Simulation summary

We ran r²SCAN+rVV10 on BCPr₂ (space group C2/m, #12) and found that its maximum phonon frequency is 1170 1/cm, its average phonon frequency is 323 1/cm, its θD (from mean phonon frequency) is 619 K, its width of the largest phonon bandgap is 382 1/cm, its zero-point vibrational energy (ZPVE) is 60.0 meV atom⁻¹ and its specific heat capacity at constant volume cV (T = 298 K) is 0.261 J/(g K).
We ran r²SCAN+rVV10 on AgN₂O₆ (space group C2/c, #15) (remark: has imaginary modes; may be too low, without LO-TO splitting) and found that its maximum phonon frequency is 1553 1/cm.
When Ba₃MgNbO₉Ta (space group P3m1, #156) is calculated with r2SCAN, the maximum phonon frequency is 810 1/cm, the frequency of the highest longitudinal optical (LO) mode at the Γ point is 803 1/cm, the average phonon frequency is 311 1/cm, the θD (from mean phonon frequency) is 597 K, the width of the largest phonon bandgap is 50 1/cm and the zero-point vibrational energy (ZPVE) is 57.8 meV atom⁻¹.
When Ca₂Mn₃O₈ (space group C2/m, #12) is calculated with r²SCAN+U, the maximum phonon frequency is 722 1/cm, the frequency of the highest longitudinal optical (LO) mode at the Γ point is 715 1/cm, the average phonon frequency is 402 1/cm, the θD (from mean phonon frequency) is 772 K, the width of the largest phonon bandgap is 0 1/cm and the zero-point vibrational energy (ZPVE) is 74.8 meV atom⁻¹.
We ran r2SCAN on CoGeMg (space group P4/nmm, #129) and found that its maximum phonon frequency is 299 1/cm, its average phonon frequency is 207 1/cm, its θD (from mean phonon frequency) is 397 K, its width of the largest phonon bandgap is 0 1/cm, its zero-point vibrational energy (ZPVE) is 38.5 meV atom⁻¹ and its specific heat capacity at constant volume cV (T = 298 K) is 0.439 J/(g K).
When olivine-type GdGeNaO₄ is calculated with r2SCAN, the maximum phonon frequency is 844 1/cm, the frequency of the highest longitudinal optical (LO) mode at the Γ point is 844 1/cm, the average phonon frequency is 337 1/cm, the θD (from mean phonon frequency) is 646 K, the width of the largest phonon bandgap is 111 1/cm and the zero-point vibrational energy (ZPVE) is 62.6 meV atom⁻¹.
When CaSe₃Zr (space group P6₃/mmc, #194) is calculated with r²SCAN+rVV10 (remark: has imaginary modes; may be too low, without LO-TO splitting), the maximum phonon frequency is 312 1/cm.
When MnCoIrSi (space group F-43m) is calculated with r2SCAN, the maximum phonon frequency is 367 1/cm, the average phonon frequency is 221 1/cm, the θD (from mean phonon frequency) is 424 K, the width of the largest phonon bandgap is 43 1/cm, the zero-point vibrational energy (ZPVE) is 41.1 meV atom⁻¹ and the specific heat capacity at constant volume cV (T = 298 K) is 0.269 J/(g K).
We ran r2SCAN on GeO₄Sn (space group I4₁md, #109) and found that its maximum phonon frequency is 831 1/cm, its average phonon frequency is 411 1/cm, its θD (from mean phonon frequency) is 789 K, its width of the largest phonon bandgap is 13 1/cm, its zero-point vibrational energy (ZPVE) is 76.5 meV atom⁻¹ and its specific heat capacity at constant volume cV (T = 298 K) is 0.418 J/(g K).
We ran r²SCAN+rVV10 on MoSe₆Te₂W₃ (space group P6̄m2, #187) and found that its maximum phonon frequency is 350 1/cm, its frequency of the highest longitudinal optical (LO) mode at the Γ point is 350 1/cm, its average phonon frequency is 181 1/cm, its θD (from mean phonon frequency) is 346 K, its width of the largest phonon bandgap is 0 1/cm and its zero-point vibrational energy (ZPVE) is 33.6 meV atom⁻¹.
When Cl₅V (space group P1̄, #2) is calculated with r²SCAN+rVV10, the maximum phonon frequency is 464 1/cm, the frequency of the highest longitudinal optical (LO) mode at the Γ point is 462 1/cm, the average phonon frequency is 197 1/cm, the θD (from mean phonon frequency) is 377 K, the width of the largest phonon bandgap is 78 1/cm and the zero-point vibrational energy (ZPVE) is 36.6 meV atom⁻¹.
When spinel MgRh2O4 (space group Fd-3m) is calculated with r2SCAN, the maximum phonon frequency is 645 1/cm, the frequency of the highest longitudinal optical (LO) mode at the Γ point is 645 1/cm, the average phonon frequency is 399 1/cm, the θD (from mean phonon frequency) is 765 K, the width of the largest phonon bandgap is 45 1/cm and the zero-point vibrational energy (ZPVE) is 74.2 meV atom⁻¹.
When Li3Nd3W2O12 (space group Ia-3d) is calculated with r2SCAN, the maximum phonon frequency is 811 1/cm, the average phonon frequency is 374 1/cm, the θD (from mean phonon frequency) is 717 K, the width of the largest phonon bandgap is 69 1/cm, the zero-point vibrational energy (ZPVE) is 69.5 meV atom⁻¹ and the specific heat capacity at constant volume cV (T = 298 K) is 0.368 J/(g K).
When Br₂Cu (space group C2/m, #12) is calculated with r²SCAN+rVV10 (remark: may be too low, without LO-TO splitting), the maximum phonon frequency is 248 1/cm.
When LaFeIrO6 (space group P312) is calculated with r²SCAN+U (remark: has imaginary modes; may be too low, without LO-TO splitting), the maximum phonon frequency is 728 1/cm.
When Cl₅LiYb₂ (space group C2/c, #15) is calculated with r2SCAN, the maximum phonon frequency is 340 1/cm, the frequency of the highest longitudinal optical (LO) mode at the Γ point is 340 1/cm, the average phonon frequency is 151 1/cm, the θD (from mean phonon frequency) is 290 K, the width of the largest phonon bandgap is 39 1/cm and the zero-point vibrational energy (ZPVE) is 28.1 meV atom⁻¹.
We ran r2SCAN on H₆NaRb₂Rh (space group P3̄m1, #164) and found that its maximum phonon frequency is 1826 1/cm, its average phonon frequency is 660 1/cm, its θD (from mean phonon frequency) is 1267 K, its width of the largest phonon bandgap is 467 1/cm, its zero-point vibrational energy (ZPVE) is 122.8 meV atom⁻¹ and its specific heat capacity at constant volume cV (T = 298 K) is 0.457 J/(g K).
When Ag₆CrF₁₂ (space group R3̄, #148) is calculated with r2SCAN (remark: may be too low, without LO-TO splitting), the maximum phonon frequency is 524 1/cm.
We ran r²SCAN+U on goethite (FeHO₂) and found that its maximum phonon frequency is 3436 1/cm, its frequency of the highest longitudinal optical (LO) mode at the Γ point is 3436 1/cm, its average phonon frequency is 699 1/cm, its θD (from mean phonon frequency) is 1342 K, its width of the largest phonon bandgap is 2292 1/cm and its zero-point vibrational energy (ZPVE) is 130.1 meV atom⁻¹.
When K2Mn(SO4)2·2H2O (space group P-1) is calculated with r²SCAN+U, the maximum phonon frequency is 3634 1/cm, the frequency of the highest longitudinal optical (LO) mode at the Γ point is 3634 1/cm, the average phonon frequency is 701 1/cm, the θD (from mean phonon frequency) is 1345 K, the width of the largest phonon bandgap is 1690 1/cm and the zero-point vibrational energy (ZPVE) is 130.4 meV atom⁻¹.
When Ga₅HO₈ (space group P6₃mc, #186) is calculated with r2SCAN, the maximum phonon frequency is 3564 1/cm, the average phonon frequency is 478 1/cm, the θD (from mean phonon frequency) is 918 K, the width of the largest phonon bandgap is 2735 1/cm, the zero-point vibrational energy (ZPVE) is 89.0 meV atom⁻¹ and the specific heat capacity at constant volume cV (T = 298 K) is 0.515 J/(g K).
When F₂O₆S₂Zn (space group P3̄, #147) is calculated with r²SCAN+rVV10, the maximum phonon frequency is 1342 1/cm, the frequency of the highest longitudinal optical (LO) mode at the Γ point is 1342 1/cm, the average phonon frequency is 495 1/cm, the θD (from mean phonon frequency) is 949 K, the width of the largest phonon bandgap is 222 1/cm and the zero-point vibrational energy (ZPVE) is 92.0 meV atom⁻¹.
We ran r2SCAN on SrCrO4 (space group I41/a) and found that its maximum phonon frequency is 993 1/cm, its frequency of the highest longitudinal optical (LO) mode at the Γ point is 993 1/cm, its average phonon frequency is 385 1/cm, its θD (from mean phonon frequency) is 738 K, its width of the largest phonon bandgap is 433 1/cm and its zero-point vibrational energy (ZPVE) is 71.6 meV atom⁻¹.
We ran r²SCAN+U on Cu₂O₁₅V₆ (space group P1̄, #2) (remark: has imaginary modes; may be too low, without LO-TO splitting) and found that its maximum phonon frequency is 995 1/cm.
When Mn₂O₅V (space group C2/c, #15) is calculated with r²SCAN+U, the maximum phonon frequency is 909 1/cm, the frequency of the highest longitudinal optical (LO) mode at the Γ point is 908 1/cm, the average phonon frequency is 366 1/cm, the θD (from mean phonon frequency) is 703 K, the width of the largest phonon bandgap is 160 1/cm and the zero-point vibrational energy (ZPVE) is 68.1 meV atom⁻¹.
When MgS₄Sc₂ thiospinel is calculated with r2SCAN, the maximum phonon frequency is 415 1/cm, the frequency of the highest longitudinal optical (LO) mode at the Γ point is 415 1/cm, the average phonon frequency is 232 1/cm, the θD (from mean phonon frequency) is 446 K, the width of the largest phonon bandgap is 11 1/cm and the zero-point vibrational energy (ZPVE) is 43.2 meV atom⁻¹.